Crystal, Symmetry, System, Functional, Remark, Result
Li2TaNbO6, R3, holes, HSE06 + SOC, -, thermopower at room temperature for a doping level of 1e+18 cm⁻³ 674 uV/K; thermopower at room temperature for a doping level of 1e+19 cm⁻³ 477 uV/K; thermopower at room temperature for a doping level of 1e+20 cm⁻³ 292 uV/K; thermopower at room temperature for a doping level of 1e+21 cm⁻³ 156 uV/K
Sn2MgLa6S14, "P3, #143", holes, r2SCAN + SOC, -, thermopower at room temperature for a doping level of 1e+18 cm⁻³ 482 uV/K; thermopower at room temperature for a doping level of 1e+19 cm⁻³ 288 uV/K; thermopower at room temperature for a doping level of 1e+20 cm⁻³ 130 uV/K; thermopower at room temperature for a doping level of 1e+21 cm⁻³ 43 uV/K
HfS2, P21/m, electrons, r2SCAN + SOC, -, thermopower at room temperature for a doping level of 1e+18 cm⁻³ -434 uV/K; thermopower at room temperature for a doping level of 1e+19 cm⁻³ -241 uV/K; thermopower at room temperature for a doping level of 1e+20 cm⁻³ -85 uV/K; thermopower at room temperature for a doping level of 1e+21 cm⁻³ -53 uV/K
Ti4Sr3BaO12, "P4/mmm, #123", holes, r2SCAN + SOC, -, thermopower at room temperature for a doping level of 1e+18 cm⁻³ 716 uV/K; thermopower at room temperature for a doping level of 1e+19 cm⁻³ 518 uV/K; thermopower at room temperature for a doping level of 1e+20 cm⁻³ 323 uV/K; thermopower at room temperature for a doping level of 1e+21 cm⁻³ 145 uV/K
TbRbS2, "R-3m, #166", electrons, r2SCAN + SOC, -, thermopower at room temperature for a doping level of 1e+18 cm⁻³ -531 uV/K; thermopower at room temperature for a doping level of 1e+19 cm⁻³ -335 uV/K; thermopower at room temperature for a doping level of 1e+20 cm⁻³ -153 uV/K; thermopower at room temperature for a doping level of 1e+21 cm⁻³ -42 uV/K
BiGaO2S, P4mm, electrons, HSE06 + SOC, -, thermopower at room temperature for a doping level of 1e+18 cm⁻³ -357 uV/K; thermopower at room temperature for a doping level of 1e+19 cm⁻³ -170 uV/K; thermopower at room temperature for a doping level of 1e+20 cm⁻³ -49 uV/K
BiAl2As, "I-42d, #122", electrons, r2SCAN + SOC, "The undoped crystal's own electrons and holes change the coefficient by 10 μV/K or more up to 10¹⁸ per cm³ at 900 K, and the second set's often at heavier doping and lower temperature too. Those values hang on the gap, and on giving electrons and holes the same relaxation time. r2SCAN usually makes a gap too narrow. HSE06 gives these bands a gap of 1.08 eV", thermopower at room temperature for a doping level of 1e+18 cm⁻³ -360 uV/K; thermopower at room temperature for a doping level of 1e+19 cm⁻³ -227 uV/K; thermopower at room temperature for a doping level of 1e+20 cm⁻³ -101 uV/K; thermopower at room temperature for a doping level of 1e+21 cm⁻³ -42 uV/K
NaBS2O8, P2/c, electrons, r2SCAN + SOC, -, thermopower at room temperature for a doping level of 1e+18 cm⁻³ -426 uV/K; thermopower at room temperature for a doping level of 1e+19 cm⁻³ -233 uV/K; thermopower at room temperature for a doping level of 1e+20 cm⁻³ -79 uV/K
Mg4V2O9, P-3c1, holes, HSE06 + SOC, -, thermopower at room temperature for a doping level of 1e+18 cm⁻³ 670 uV/K; thermopower at room temperature for a doping level of 1e+19 cm⁻³ 473 uV/K; thermopower at room temperature for a doping level of 1e+20 cm⁻³ 282 uV/K; thermopower at room temperature for a doping level of 1e+21 cm⁻³ 117 uV/K
Bi4La2O9, "C2, #5", holes, r2SCAN + SOC, -, thermopower at room temperature for a doping level of 1e+18 cm⁻³ 644 uV/K; thermopower at room temperature for a doping level of 1e+19 cm⁻³ 446 uV/K; thermopower at room temperature for a doping level of 1e+20 cm⁻³ 248 uV/K; thermopower at room temperature for a doping level of 1e+21 cm⁻³ 65 uV/K
gallium tantalate, "Cmmm, #65", holes, r2SCAN + SOC, -, thermopower at room temperature for a doping level of 1e+18 cm⁻³ 568 uV/K; thermopower at room temperature for a doping level of 1e+19 cm⁻³ 371 uV/K; thermopower at room temperature for a doping level of 1e+20 cm⁻³ 184 uV/K; thermopower at room temperature for a doping level of 1e+21 cm⁻³ 57 uV/K
Mg2Ba2Sb3, "C2/m, #12", electrons, HSE06 + SOC, -, thermopower at room temperature for a doping level of 1e+18 cm⁻³ -498 uV/K; thermopower at room temperature for a doping level of 1e+19 cm⁻³ -301 uV/K; thermopower at room temperature for a doping level of 1e+20 cm⁻³ -115 uV/K
PtTiSi, "Pnma, #62", electrons, r2SCAN + SOC, "The undoped crystal's own electrons and holes change the coefficient by 10 μV/K or more up to 10²⁰ per cm³ at 300 K, up to 10²¹ at 600 K and up to 10²¹ at 900 K, and the second set's often at heavier doping and lower temperature too. Those values, of which some even have their sign reversed, hang on the overlap, and on giving electrons and holes the same relaxation time. HSE06 gives these bands no gap", thermopower at room temperature for a doping level of 1e+18 cm⁻³ 32 uV/K; thermopower at room temperature for a doping level of 1e+19 cm⁻³ 30 uV/K; thermopower at room temperature for a doping level of 1e+20 cm⁻³ 16 uV/K; thermopower at room temperature for a doping level of 1e+21 cm⁻³ -36 uV/K
RbCd(CO3)F, P-6c2, holes, HSE06 + SOC, "The holes are so heavy that they may hop rather than move in bands, which the calculation assumes", thermopower at room temperature for a doping level of 1e+18 cm⁻³ 850 uV/K; thermopower at room temperature for a doping level of 1e+19 cm⁻³ 652 uV/K; thermopower at room temperature for a doping level of 1e+20 cm⁻³ 453 uV/K; thermopower at room temperature for a doping level of 1e+21 cm⁻³ 255 uV/K
Ca2Hf3O8, C2/m, holes, r2SCAN + SOC, -, thermopower at room temperature for a doping level of 1e+18 cm⁻³ 747 uV/K; thermopower at room temperature for a doping level of 1e+19 cm⁻³ 548 uV/K; thermopower at room temperature for a doping level of 1e+20 cm⁻³ 351 uV/K; thermopower at room temperature for a doping level of 1e+21 cm⁻³ 161 uV/K
thorium(IV) phosphide, "I-43d, #220", holes, HSE06 + SOC, -, thermopower at room temperature for a doping level of 1e+18 cm⁻³ 569 uV/K; thermopower at room temperature for a doping level of 1e+19 cm⁻³ 372 uV/K; thermopower at room temperature for a doping level of 1e+20 cm⁻³ 191 uV/K; thermopower at room temperature for a doping level of 1e+21 cm⁻³ 69 uV/K
CuSi2P3, "Cc, #9", electrons, HSE06 + SOC, -, thermopower at room temperature for a doping level of 1e+18 cm⁻³ -446 uV/K; thermopower at room temperature for a doping level of 1e+19 cm⁻³ -254 uV/K; thermopower at room temperature for a doping level of 1e+20 cm⁻³ -112 uV/K; thermopower at room temperature for a doping level of 1e+21 cm⁻³ -34 uV/K
Au2BaP4, "Fddd, #70", electrons, r2SCAN + SOC, "The undoped crystal's own electrons and holes change the coefficient by 10 μV/K or more up to 10¹⁹ per cm³ at 600 K and up to 10²⁰ at 900 K, and the second set's often at heavier doping and lower temperature too. Those values, of which some even have their sign reversed, hang on the gap, and on giving electrons and holes the same relaxation time. r2SCAN usually makes a gap too narrow. HSE06 gives these bands a gap of 0.74 eV", thermopower at room temperature for a doping level of 1e+18 cm⁻³ -550 uV/K; thermopower at room temperature for a doping level of 1e+19 cm⁻³ -353 uV/K; thermopower at room temperature for a doping level of 1e+20 cm⁻³ -171 uV/K; thermopower at room temperature for a doping level of 1e+21 cm⁻³ -56 uV/K
CaBe2P2, P-3m1, electrons, HSE06 + SOC, -, thermopower at room temperature for a doping level of 1e+18 cm⁻³ -604 uV/K; thermopower at room temperature for a doping level of 1e+19 cm⁻³ -406 uV/K; thermopower at room temperature for a doping level of 1e+20 cm⁻³ -212 uV/K; thermopower at room temperature for a doping level of 1e+21 cm⁻³ -55 uV/K
SnMgAsP, "I212121, #24", holes, r2SCAN + SOC, -, thermopower at room temperature for a doping level of 1e+18 cm⁻³ 498 uV/K; thermopower at room temperature for a doping level of 1e+19 cm⁻³ 309 uV/K; thermopower at room temperature for a doping level of 1e+20 cm⁻³ 152 uV/K; thermopower at room temperature for a doping level of 1e+21 cm⁻³ 61 uV/K
Zr2O(PO4)2, Cmce, electrons, HSE06 + SOC, -, thermopower at room temperature for a doping level of 1e+18 cm⁻³ -698 uV/K; thermopower at room temperature for a doping level of 1e+19 cm⁻³ -499 uV/K; thermopower at room temperature for a doping level of 1e+20 cm⁻³ -301 uV/K; thermopower at room temperature for a doping level of 1e+21 cm⁻³ -108 uV/K
Mg4Te3S, Pmn21, holes, r2SCAN + SOC, -, thermopower at room temperature for a doping level of 1e+18 cm⁻³ 583 uV/K; thermopower at room temperature for a doping level of 1e+19 cm⁻³ 387 uV/K; thermopower at room temperature for a doping level of 1e+20 cm⁻³ 208 uV/K; thermopower at room temperature for a doping level of 1e+21 cm⁻³ 74 uV/K
AlIn7P8, "F-43m, #216", holes, r2SCAN + SOC, -, thermopower at room temperature for a doping level of 1e+18 cm⁻³ 535 uV/K; thermopower at room temperature for a doping level of 1e+19 cm⁻³ 340 uV/K; thermopower at room temperature for a doping level of 1e+20 cm⁻³ 167 uV/K; thermopower at room temperature for a doping level of 1e+21 cm⁻³ 51 uV/K
ZnBa2S3, "Pnma, #62", holes, HSE06 + SOC, -, thermopower at room temperature for a doping level of 1e+18 cm⁻³ 528 uV/K; thermopower at room temperature for a doping level of 1e+19 cm⁻³ 333 uV/K; thermopower at room temperature for a doping level of 1e+20 cm⁻³ 166 uV/K